DFT results

rVV10 predicts that AgIn in I4₁/amd, No. 141 has a calculated E_gap of 0.00 eV.
DFT-r2SCAN gives a (010) film of ordered Ga₀.₅Al₀.₅N (~8 Å thick, outermost Ga replaced by In) an electron affinity (EA) of 2.07 eV.